At the DFT-LDA level, RhCo2 (Fd-3m) shows a unit-cell volume of 275.6 Å³ and a number of atoms in the cell of 24.